DFT results

r2SCAN+rVV10 predicts that sulvanite-type Cu<sub>3</sub>NbTe<sub>4</sub> has a cell volume (Z = 1) of 206.6 Å³ and a volume per atom of 25.82 Å³.

DFT-PBEsol gives Pd<sub>5</sub>Sn [C2/m] a unit-cell volume (Z = 2) of 183.3 Å³.

HISS predicts that Ca<sub>2</sub>Sb [P4/nmm] has a volume of the unit cell of 190.7 Å³ and a number of formula units Z of 2.

DFT-PBEsol predicts that Na<sub>2</sub>WOCl<sub>5</sub> [I4mm] has a volume of the conventional unit cell (18 atoms) of 446.6 Å³.

PET-OMat-S (machine-learned potential) predicts that Pd<sub>2</sub>CdCu<sub>3</sub> [P4/mmm] has a unit-cell volume (Z = 1) of 86.61 Å³ and a volume per atom of 14.44 Å³.

rigid-ion Morse (force field) predicts that Al<sub>2</sub>SiO<sub>5</sub> [C2/c] has a unit-cell volume (32 atoms) of 271.6 Å³.

DFT-PBE gives La<sub>2</sub>Ni<sub>2</sub>In [P4/mbm] a cell volume V of 226.4 Å³, a number of formula units Z of 2 and a volume per atom of 22.64 Å³.

r2SCAN+rVV10 predicts that K<sub>2</sub>NiCl<sub>6</sub> [Fm-3m] has a unit cell volume of 846.0 Å³ and a number of atoms in the cell of 36.

DFT-PBEsol gives MgMn<sub>2</sub>GeO<sub>6</sub> [R3] a unit cell volume (hexagonal axes) of 293.2 Å³, a number of formula units Z of 3 and a volume per atom of 9.772 Å³.

DFT-PBE predicts that ordered Ga<sub>2</sub>P<sub>0.5</sub>Sb<sub>0.5</sub>Bi [I-42m] has a cell volume V (16 atoms) of 472.5 Å³.

r2SCAN0 gives Cd2Mg3ZnSe6 [P1] a unit cell volume of 314.7 Å³, a number of atoms in the cell of 12 and a volume per atom of 26.22 Å³.

r2SCAN+rVV10 gives Cs<sub>2</sub>Na<sub>2</sub>ZrTe<sub>4</sub> [C222] a unit cell volume (Z = 2) of 767.5 Å³.

PET-MAD-S 1.6 (machine-learned potential) gives PtCu3 [P4/nmm] a volume of the unit cell (Z = 2) of 100.2 Å³.

r2SCAN+rVV10 predicts that Ca8Sb5As [I-4] has a volume of the conventional unit cell of 814.8 Å³ and a number of atoms in the cell of 28.

LAK gives Pb3BiV3O12 [Cc] a unit-cell volume of 1299 Å³, a number of formula units Z of 4 and a volume per atom of 17.09 Å³.

DFT-r2SCAN gives ScAlN<sub>2</sub> [P-4m2] a unit cell volume of 49.58 Å³ and a number of formula units Z of 1.

SevenNet-l3i5 (machine-learned potential) gives SrCa2CO [P3m1] a unit-cell volume (Z = 1) of 134.9 Å³.

MACE-MPA-0 (machine-learned potential) gives half-Heusler MnCoSb a unit-cell volume (12 atoms) of 214.8 Å³ and a volume per atom of 17.90 Å³.

DFT-r2SCAN gives Cu7PS6 [P213] a volume of the conventional unit cell of 888.7 Å³, a number of atoms in the cell of 56 and a volume per atom of 15.87 Å³.

SevenNet-l3i5 (machine-learned potential) predicts that fluorite-type LuH<sub>2</sub> [Fm-3m] has a unit cell volume (Z = 4) of 126.7 Å³.

DFT-PBEsol gives Ni5In3 [Cmmm] a cell volume V (Z = 2) of 219.7 Å³ and a volume per atom of 13.73 Å³.

r2SCAN+rVV10 predicts that LuAgOSe [R-3m] has a volume of the conventional unit cell (hexagonal axes) of 424.1 Å³, a number of atoms in the cell of 24 and a volume per atom of 17.67 Å³.

r2SCAN+rVV10 gives ZrCl4 [P21/c] a conventional cell volume (10 atoms) of 261.8 Å³ and a volume per atom of 26.18 Å³.

DFT-r2SCAN gives HfZr<sub>2</sub>C<sub>3</sub> [C2/m] a unit cell volume of 309.1 Å³, a number of atoms in the cell of 24 and a volume per atom of 12.88 Å³.

HISS predicts that CsYIn<sub>2</sub>Br<sub>3</sub>Cl<sub>3</sub> [P1] has a unit cell volume (10 atoms) of 391.0 Å³.

DFT-HSE06 gives Cu3Au-type NiPt<sub>3</sub> (remark: doubtful) a unit-cell volume (Z = 1) of 57.45 Å³ and a volume per atom of 14.36 Å³.

DFT (LDA) predicts that Sc<sub>4</sub>YN<sub>5</sub> [Immm] has a volume of the unit cell (Z = 2) of 230.2 Å³.

DFT-r2SCAN gives Th<sub>2</sub>OsN<sub>4</sub> [I4/mmm] a conventional cell volume (14 atoms) of 207.6 Å³.

DFT-r2SCAN gives BaCu<sub>2</sub>O<sub>3</sub> [Fdd2] a cell volume V of 740.2 Å³, a number of atoms in the cell of 48 and a volume per atom of 15.42 Å³.

r2SCAN+D3(BJ) gives PtPdS4 [C2/m] a volume of the conventional unit cell of 217.3 Å³ and a number of atoms in the cell of 12.

DFT-PBEsol predicts that Ni<sub>3</sub>B [Pnma] has a unit cell volume (Z = 4) of 145.4 Å³.

DFT-r2SCAN predicts that YPdAs [F-43m] has a cell volume of 255.9 Å³ and a number of formula units Z of 4.